Simulation summary

AcPtI, neutral Pt vacancy in a sheet, 24-atom cell | GAM | ionization potential (IP): 4.2 eV